Computed values

HgSiTeZr in No. 129 | r2SCAN+rVV10 | cell volume V: 189.4 Å³ | number of atoms in the cell: 8
TaV2N3 in Cm | MACE-MPA-0 (machine-learned potential) | cell volume V: 114.5 Å³ | number of formula units Z: 2 | volume per atom: 9.543 Å³